{"compound": "rhombohedral As2S3 (arsenic trisulfide)", "space_group": "R-3m", "method": "r²SCAN+rVV10", "energy of formation [eV per atom]": -0.1, "experiment": "As2S3 (amorphous): formation enthalpy -66.9 kJ/mol, or -0.139 eV/atom (298.15 K)"}
{"compound": "monoclinic YSe2 (yttrium diselenide)", "space_group": "C2/m", "method": "r²SCAN", "energy of formation [eV per atom]": -1.8}
{"compound": "HfTiCu4Al2", "space_group": "P4/mmm", "method": "r²SCAN", "energy of formation [eV per atom]": -0.3}
{"compound": "orthorhombic In2Te3O9", "space_group": "Pnma", "method": "r²SCAN", "energy of formation [eV per atom]": -1.4}
{"compound": "monoclinic CuNiCa", "space_group": "Cm", "method": "r²SCAN", "energy of formation [eV per atom]": -0.1}
{"compound": "tetragonal ordered Cd0.4Hg0.6Te", "space_group": "I-4m2", "method": "GGA-PBEsol", "energy of formation [eV per atom]": -0.2}
{"compound": "monoclinic BiS2 (bismuth disulfide)", "space_group": "C2/m", "method": "r²SCAN+rVV10", "energy of formation [eV per atom]": -0.4}
{"compound": "Ca3P", "space_group": "P21/m", "method": "r²SCAN+rVV10", "energy of formation [eV per atom]": -0.8}